Computed values

compound, symmetry, case, method, remark, energy of the pair relative to the two isolated defects [eV]
monoclinic TaTi9Rh6 intermetallic, Cm, far pair, hybrid DFT (HSE06), doubtful: it includes the strain energy of another functional's geometry, -0.778